Simulation summary

| Crystal | Space group | Method | Result |
|---|---|---|---|
| HfTi3O8 | Immm | r2SCAN+D3(BJ)-ATM | unit cell volume 261.2 Å³; number of atoms in the cell 24 |
| Sc2GaN3 | Pnma | r²SCAN | unit cell volume (24 atoms) 327.8 Å³ |
| Ti5WZn2 | #139 | DFT-LDA | unit cell volume 239.1 Å³; number of atoms in the cell 16 |
| Pd6S | #163 | r²SCAN | unit cell volume 214.6 Å³; number of atoms in the cell 14; volume per atom 15.33 Å³ |
| MgIn3 | #139 | WC | unit cell volume 190.8 Å³; number of formula units Z 2 |
| BiNi2AlO6 | P4/nmm | r2SCAN+U+rVV10 | unit cell volume 213.0 Å³; number of formula units Z 2 |
| LuScCu2O4 | #164 | GGA-PBEsol | unit cell volume 107.4 Å³; number of atoms in the cell 8; volume per atom 13.42 Å³ |
| Rb2LiCuCl4 | #70 | GGA-PBE | unit cell volume 1812 Å³; number of formula units Z 8; volume per atom 28.32 Å³ |
| RbFeSiO4 | #33 | r2SCAN+U | unit cell volume 452.5 Å³; number of formula units Z 4 |
| GaAl4As4Bi | #119 | GGA-PBEsol | unit cell volume (20 atoms) 489.6 Å³ |
| CsLiZnS2 | #15 | DFT-LDA | unit cell volume 434.7 Å³; number of atoms in the cell 20 |
| Si2Se3 | #166 | DFT-LDA | unit cell volume (hexagonal axes, 15 atoms) 297.2 Å³ |